Simulation summary

Within r2SCAN+U, CuNiFeSnO5 (Pmn21) is found to have a total spin moment of 0.00 μB/formula unit.

Within DFT (r2SCAN), PbPd2Te6 (P-3m1) is found to have a total spin moment of 0.00 μB/formula unit.